Computed values

We ran DFT (r2SCAN) on orthorhombic Co5Al6 (Immm) and found that its elastic stiffness constant C44 is 114 GPa, its elastic stiffness constant C55 is 88.0 GPa and its elastic stiffness constant C66 is 119 GPa. We ran r2SCAN+rVV10 on Ruddlesden–Popper SrNd2Al2O7 (remark: 4f levels left out) and found that its calculated VBM–CBM gap is 3.70 eV.